{"compound": "pyrite-type Bi2Pt", "method": "r2SCAN+rVV10", "number of electrons in occupied 5d states per Pt atom": 9.0, "barycentre of the filled part of the Pt 5d band referenced to the Fermi energy [eV]": -3.50, "number of electrons in occupied 6s states per Bi atom": 1.8, "barycentre of the filled part of the Bi 6s band referenced to the Fermi energy [eV]": -10.98, "number of electrons in occupied 6p states per Bi atom": 3.1, "barycentre of the filled part of the Bi 6p band referenced to the Fermi energy [eV]": -3.05}
{"compound": "In2ZnSr3", "space_group": "Cmmm", "method": "r²SCAN", "bulk modulus [GPa]": 29}